Hf5N2 (space group C2/c) by PBEsol -> unit cell volume 451.1 Å³, number of atoms in the cell 28, volume per atom 16.11 Å³